DFT results

crystal & symmetry & case & functional & polarization extinction ratio (PER) of the wire grid at 193 nm [dB] & transmission of the wire grid at 193 nm [%] \\
\hline
CaY4ReIr2AlH24 & R3m & - & Meep, on r²SCAN with the gap of HSE06 & 37.2 & 24 \\
ScSb3Te6 & R-3m & - & Meep, on r²SCAN+rVV10 with the gap of HSE06 & 9.6 & 22 \\
AgTaO3 & R-3c & gap: HSE06, wavelength: 193, period: 100, width: 30, height: 150 & Meep, on r²SCAN with the gap of HSE06 & 39.1 & 25 \\
CuPr₃N₃ & P4/mmm, tetragonal & - & Meep, on r²SCAN+rVV10 & 33.7 & 26 \\